{"formula": "BaPbTi2O6", "sg": "Amm2", "xc": "DFT-PBEsol", "cell volume (Z = 2) [Å³]": 254.1}
{"formula": "Hf1 Se8 Sn3", "sg": "P-3m1", "xc": "CHGNet 0.3.0+D3(BJ) (machine-learned potential)", "unit cell volume (Z = 1) [Å³]": 296.0}
{"formula": "HfTaSi", "sg": "Fmmm", "xc": "DFT-r2SCAN", "unit cell volume [Å³]": 409.4, "number of atoms in the cell": 24}
{"formula": "C2 Nb1 Si1", "sg": "P63mc", "xc": "PET-OMAD-S (machine-learned potential)", "unit-cell volume [Å³]": 194.9, "number of formula units Z": 4}
{"formula": "Mo2 Se7 Te1 W2", "sg": "P3m1", "xc": "GFN1-xTB (tight binding)", "remark": "doubtful: it relaxed to a cell whose proportions differ from the given one's by over 8%", "cell volume V [Å³]": 232.1, "number of formula units Z": 1, "volume per atom [Å³]": 19.34}
{"formula": "AuCu3-type YSn3", "sg": "Pm-3m", "xc": "PET-OMat-S (machine-learned potential)", "unit-cell volume (4 atoms) [Å³]": 105.5, "volume per atom [Å³]": 26.36}
{"formula": "Cu2Au4O3", "sg": "C2", "xc": "DFT-r2SCAN", "unit-cell volume [Å³]": 1668, "number of formula units Z": 14}
{"formula": "As3 Ga2 In2 Sb1", "sg": "R3m", "xc": "SevenNet-l3i5 (machine-learned potential)", "cell volume (hexagonal axes) [Å³]": 679.8, "number of formula units Z": 3}
{"formula": "Ge1 S27 Zn26", "sg": "F-43m", "xc": "r2SCANh", "cell volume [Å³]": 4288, "number of atoms in the cell": 216}
{"formula": "Al1 Ga1 N2 Sn6", "sg": "Amm2", "xc": "SevenNet-0 (machine-learned potential)", "remark": "doubtful: it relaxed to a cell whose proportions differ from the given one's by over 8%", "conventional cell volume [Å³]": 423.1, "number of formula units Z": 2}
{"formula": "ordered NaAg4Te1.5Se1.5", "sg": "Pmm2", "xc": "MACE-MPA-0 (machine-learned potential)", "cell volume (16 atoms) [Å³]": 400.0, "volume per atom [Å³]": 25.00}
{"formula": "Hg1 Na1 O4 P1", "sg": "Cmcm", "xc": "DFT-r2SCAN", "cell volume [Å³]": 355.6, "number of atoms in the cell": 28, "volume per atom [Å³]": 12.70}
{"formula": "Co3 V1 Zn2", "sg": "P4/mmm", "xc": "PET-OMat-S (machine-learned potential)", "volume of the conventional unit cell [Å³]": 71.11, "number of formula units Z": 1}
{"formula": "A15 Mo3Sn", "xc": "MACE-MPA-0 (machine-learned potential)", "cell volume (8 atoms) [Å³]": 133.0}
{"formula": "Gd2 O7 V2", "sg": "P-1", "xc": "r2SCAN+U", "unit-cell volume (Z = 2) [Å³]": 285.8}
{"formula": "Cd1 Hg2 Sn1 Te4", "sg": "Pmmm", "xc": "DFT-r2SCAN", "cell volume [Å³]": 232.7, "number of formula units Z": 1}
{"formula": "K2NiZr2F12·6H2O", "sg": "P21/c", "xc": "r2SCAN+U", "cell volume [Å³]": 768.6, "number of atoms in the cell": 70}
{"formula": "C12 F9 Hf8 Zr8", "sg": "P-3m1", "xc": "DFT-r2SCAN", "unit-cell volume (37 atoms) [Å³]": 479.9, "volume per atom [Å³]": 12.97}
{"formula": "Li2BiSbO4", "sg": "Pmma", "xc": "SevenNet-l3i5 (machine-learned potential)", "conventional cell volume (16 atoms) [Å³]": 220.1, "volume per atom [Å³]": 13.76}
{"formula": "Bi1 Na2 Se2 Te2 Y1", "sg": "P2/m", "xc": "DFT-PBEsol", "conventional cell volume [Å³]": 230.7, "number of atoms in the cell": 8}
{"formula": "Hf2 La1 Na1 O6", "sg": "Amm2", "xc": "DFT-PBE", "volume of the conventional unit cell [Å³]": 278.6, "number of atoms in the cell": 20, "volume per atom [Å³]": 13.93}
{"formula": "Os1 Si3 Th2", "sg": "Fmmm", "xc": "DFT-r2SCAN", "cell volume (Z = 8) [Å³]": 995.0}
{"formula": "Ge2 N2 O1", "sg": "Cmc21", "xc": "MACE-MPA-0 (machine-learned potential)", "volume of the unit cell (Z = 4) [Å³]": 283.1}
{"formula": "silver(III) fluoride (AgF3)", "sg": "P6122", "xc": "DFT-r2SCAN", "cell volume V (Z = 6) [Å³]": 338.4}